Simulation summary

Al₂Zn₃S₆ (R3) / DFT-HSE06 / total magnetic moment 0.00 μB/formula unit
Zn₂La₅Sb (I4/mcm) / DFT-r2SCAN / total magnetic moment per formula unit 0.63 μB
Zn2SnSiP4 (I-4) / DFT-r2SCAN / total spin moment 0.00 μB/formula unit
alpha-NiS / DFT-r2SCAN (remark: in its own antiferromagnetic order) / total magnetic moment per formula unit 0.00 μB
LiSbN₂ (Pmc2₁) / r²SCAN+rVV10 / magnetic moment 0.00 μB per formula unit
Ti2VS2Se4 (P3m1) / LAK (remark: another spin order may be lower) / magnetic moment 1.05 μB per formula unit
GdNaK₂F₆ (Fm3̄m) / DFT-r2SCAN / magnetic moment per formula unit 7.0 μB
EuIr2Ge2 (I4/mmm) / revPBE / net moment per formula unit 6.90 μB
ZrCuBa₂N₃ (P4mm) / DFT-r2SCAN / total magnetic moment per formula unit 0.00 μB
ScCoSr₂AsO₃ (P4/nmm) / DFT-r2SCAN (remark: the magnetic order is undecided) / total spin moment 0.58 μB/formula unit
Fe₈ZnCr₃O₁₆ (P4̄m2) / DFT-r2SCAN (remark: another spin order may be lower) / total spin moment 28.0 μB/formula unit
MoZn₇Hg₂₄Se₃₂ (C2) / r²SCAN+rVV10 / total spin moment 0.00 μB per formula unit
BiBa₅I₅ (C2/m) / r²SCAN+rVV10 / net magnetic moment 0.00 μB per formula unit
SnSe (R3m) / DFT-HSE06 / net magnetic moment 0.00 μB/formula unit
La₈Ge₅Te (I4̄) / DFT-r2SCAN / total spin moment 1.52 μB/formula unit
ZrSi2N4 (R-3m) / DFT-r2SCAN / magnetic moment per formula unit 0.00 μB